B1 Mn1 W1 (Pnma) was studied in r2SCAN meta-GGA, where its energy above the convex hull equals 4 meV/atom, its cohesion energy equals 6.15 eV atom⁻¹, its density of states at the Fermi level equals 0.30 per eV per atom, its band-structure Sommerfeld coefficient γ_band equals 2.13 mJ/(mol K²), its ρ equals 12.99 g/cm3 and its formation energy with SOC equals -0.343 eV atom⁻¹.
low-temperature 2H-BaMnO₃ was studied in r2SCAN+U, where its S_vib at 50 K equals 12.0 J/(mol K), its S_vib at 100 K equals 33.0 J/(mol K), its S_vib at 200 K equals 73.5 J/(mol K), its S_vib at 298 K equals 108.0 J/(mol K), its S_vib at 600 K equals 183.5 J/(mol K) and its S_vib at 1000 K equals 244.5 J/(mol K).
Ge–Te–S glass (46 at.% Ge, 14 at.% Te and 40 at.% S) was studied in r2SCAN+rVV10 (remark: a learned potential made the glass), where its vibrational entropy S_vib at room temperature equals 4.37 k_B per atom and its zero-point vibrational energy equals 32.5 meV/atom.
Zr6RuTeSe (P-6) was studied in PBEsol+DMFT, where its electronic specific heat coefficient Cel/T equals 15.687 mJ/(mol K²).